r2SCAN predicts that CaCuSn [P4/nmm] has a cell volume V of 139.3 Å³, a number of atoms in the cell of 6 and a volume per atom of 23.22 Å³.
HSE06 predicts that Ac₂CaGeO₆ [R-3] has a cell volume V (hexagonal axes) of 407.1 Å³ and a number of formula units Z of 3.
r²SCAN+rVV10 predicts that V5Ir [Cmmm] has a cell volume V of 157.7 Å³, a number of atoms in the cell of 12 and a volume per atom of 13.14 Å³.
PBE+U predicts that NiKRb₂F₆ [P-1] has a cell volume V of 177.6 Å³ and a number of atoms in the cell of 10.
HSE06 gives Nb₂TaO₆ [P4₂/mnm] a cell volume V (18 atoms) of 213.1 Å³.
PBEsol gives InTl₃P₂As₂ [C2] a cell volume V (16 atoms) of 450.7 Å³.
r²SCAN+D3(BJ) predicts that Sn₂Zr₂S₅Se₃ [Pm] has a cell volume V (12 atoms) of 292.1 Å³ and a volume per atom of 24.34 Å³.
rVV10 predicts that titanium trichloride (TiCl₃) [C2/c] has a cell volume V of 732.1 Å³, a number of atoms in the cell of 32 and a volume per atom of 22.88 Å³.
r2SCAN predicts that Cu₃TeS₄ [Pmn2₁] has a cell volume V (Z = 2) of 316.6 Å³.
PET-MAD-S 1.6 (machine-learned potential) gives HfAu4Ga [Cmmm] a cell volume V (Z = 2) of 212.4 Å³.
PET-OMat-S (machine-learned potential) gives WP [P63mc] a cell volume V (4 atoms) of 64.72 Å³ and a volume per atom of 16.18 Å³.
MACE-MPA-0 (machine-learned potential) predicts that Ga₄Hf₅ [P6₃/mcm] has a cell volume V of 337.7 Å³ and a number of atoms in the cell of 18.
PBEsol predicts that LaScPd5PtSi [Cm] has a cell volume V (18 atoms) of 308.6 Å³.
PET-OMAD-S (machine-learned potential) predicts that Zn₂Hg₂Sb₂BrCl [P3m1] has a cell volume V of 240.0 Å³, a number of atoms in the cell of 8 and a volume per atom of 30.00 Å³.
r2SCAN gives Ra₃Cm₂MoO₉ [P-3m1] a cell volume V (15 atoms) of 252.0 Å³ and a volume per atom of 16.80 Å³.
SevenNet-0 (machine-learned potential) gives NbMoAl6 [C2/m] a cell volume V of 248.9 Å³ and a number of formula units Z of 2.